Simulation summary

Formula	Space group	Theory	Remark	Result
LaRu12B6	R-3m	LDA+SOC	-	volume of the unit cell (hexagonal axes, Z = 3) 688.1 Å³
AgCu2Ti	I-4m2	PET-OMat-S (machine-learned potential)	-	unit cell volume (8 atoms) 115.9 Å³; volume per atom 14.49 Å³
Ba1 Co2 Ge2 O7	Pnma, No. 62	r2SCAN meta-GGA	-	unit cell volume 681.6 Å³; number of formula units Z 4
MgNi2AgGe2	Pmn21	PET-OMAD-S (machine-learned potential)	-	unit cell volume (12 atoms) 175.5 Å³; volume per atom 14.62 Å³
titanium tin platinum sulfide (TiSnPtS₆)	R3, No. 146	SevenNet-0+D3(BJ) (machine-learned potential)	doubtful: it relaxed to a cell whose proportions differ from the given one's by over 8%	unit-cell volume (hexagonal axes) 513.3 Å³; number of formula units Z 3
strontium ruthenium oxide (Sr₃RuO₆)	R3̄, No. 148	r2SCAN meta-GGA	-	unit cell volume (hexagonal axes, Z = 6) 945.6 Å³
pyrochlore bismuth pyrotitanate	-	HSE06 hybrid DFT	-	unit-cell volume 1089 Å³; number of atoms in the cell 88; volume per atom 12.37 Å³
gittinsite (CaZrSi₂O₇)	-	r2SCAN+rVV10	-	cell volume (Z = 2) 271.3 Å³
hafnium zirconium titanium sulfide (HfZrTiS₆)	Cm, No. 8	rev-vdW-DF2	-	volume of the conventional unit cell (18 atoms) 380.1 Å³
calcium tungsten sulfide (CaWS₄)	I4₁/a, No. 88	r2SCAN meta-GGA	-	volume of the unit cell (24 atoms) 585.8 Å³
intermetallic Pd₃AgCu₂Sn₂	Pm, No. 6	PET-OMAD-S (machine-learned potential)	-	cell volume (Z = 1) 123.7 Å³; volume per atom 15.47 Å³
2H-gold	-	MS2	-	unit cell volume 33.86 Å³; number of atoms in the cell 2
F1 Li3 O2	R3̄m, No. 166	rev-vdW-DF2	-	volume of the unit cell (hexagonal axes) 298.4 Å³; number of formula units Z 6
scandium zirconium oxide (Sc₄ZrO₄)	I4/m, No. 87	SevenNet-0 (machine-learned potential)	-	cell volume (18 atoms) 238.0 Å³; volume per atom 13.22 Å³
Sn2SiGeO8	I-4	DFT (PBEsol)	-	unit cell volume 242.1 Å³; number of formula units Z 2; volume per atom 10.09 Å³
tantalum sulfide (Ta₂S₅)	Cmmm, No. 65	DFT (PBE)	-	unit cell volume 346.2 Å³; number of atoms in the cell 14; volume per atom 24.73 Å³